Within r2SCAN+rVV10, P4_2/mnm ZnSb2O6 (100) grown on P4_12_12 TeO2 (101) is found to have an interface separation energy of 0.75 J/m², a smallest cross-interface atomic separation of 1.98 Å and an interface dipole (ID) of 0.79 eV. Within DFT-r2SCAN, monoclinic Ti2NbC in C2/m is found to have a ΔHf of -0.48 eV per atom. Mg2CdZnO4 in I-42m was studied in DFT-r2SCAN, where its refractive index for light polarized perpendicular to the c axis equals 1.928 and its refractive index for light polarized along the c axis equals 1.902. Within r2SCAN+SOC, chalcopyrite CuBSe2 is found to have an intrinsic σ/τ at 900 K of 0.00015 ×10¹⁸ per Ω m s. Within DFT-r2SCAN, hR24-WB3 in R-3m is found to have a near-Fermi-level density of states (DOS, window half-width ≈ 0.2 eV) of 0.097 states/eV per atom. Within GFN1-xTB (tight binding), 2H-NbS2 in P63/mmc (+2.4% biaxial strain in the (0001) plane) (remark: doubtful: it relaxed to a cell whose proportions differ from the given one's by over 8%) is found to have a near-Fermi-level density of states (DOS, window half-width ≈ 0.2 eV) of 1.537 states/eV per atom, an E_strain of 9.043 meV/atom and an avg. in-plane stress (+ = tension) of 3.206 GPa. Within the study of adsorption in HSE06 (starting from r2SCAN's structures), the (110) surface of Ga2GeTe in I-42d is found to have an adsorption energy E_ads of CO calculated with the HSE06 hybrid functional of -0.18 eV. Within DFT-r2SCAN, monoclinic La3Ir2Si4 in C2/m is found to have a stiffness coefficient c11 of 149 GPa, a stiffness coefficient c12 of 80.1 GPa, a stiffness coefficient c13 of 71.1 GPa, a stiffness coefficient c22 of 166 GPa, a stiffness coefficient c23 of 88.9 GPa and a stiffness coefficient c33 of 152 GPa. orthorhombic BaIrAl in Pnma was studied in DFT-r2SCAN, where its interband ε2 at 0.5 eV equals 51, its interband ε2 at 0.75 eV equals 37, its interband ε2 at 1 eV equals 28, its interband ε2 at 1.25 eV equals 27, its interband ε2 at 1.5 eV equals 20 and its interband ε2 at 2 eV equals 18. Within r2SCAN+rVV10, monoclinic AsSe2 in C2 is found to have a net magnetization of 0.00 μ_B/atom. tetragonal Y3CuGa12 in P4/mmm was studied in DFT-r2SCAN, where its interband ε2 at 3 eV equals 16 and its interband ε2 at 5 eV equals 6.1. rhombohedral Sc2MgPd4Al in R-3m was studied in DFT-r2SCAN, where its 400–700 nm absorption cross section per volume of a sphere in water in the small-particle limit equals 30 μm²/μm³ and its 700–1350 nm absorption cross section per volume of a sphere in water in the small-particle limit equals 4.2 μm²/μm³. Within r2SCAN+rVV10 shifted to the HSE06 gap, monoclinic KAsBr3 in C2/m is found to have a refractive index for 589 nm light polarised at an angle of 4° to the a-axis of 1.80, a refractive index at 589 nm nearly normal to the ab plane of 1.97 and a RI at 589 nm (along b) of 2.02. Within DFT-PBEsol, AgIn4 in I4/mmm is found to have a bulk modulus B of 52 GPa. Within DFT-r2SCAN, orthorhombic Fe3Ni3Pt2 in Pmmm is found to have a plasma frequency ωp of 5.69 eV, an rms Fermi velocity ⟨v_F²⟩^(1/2) of 5.73 ×10⁵ m/s, a product of electrical resistivity ρ and carrier mean free path λ of 11.6 ×10⁻¹⁶ Ω m², a lowest free-carrier plasma energy of 5.49 eV, a max. plasma freq. of 5.84 eV and a ρλ product along the best axis of 10.1 ×10⁻¹⁶ Ω m². monoclinic Mg2InSi in P2_1/m was studied in DFT-r2SCAN, where its bulk modulus B equals 52 GPa.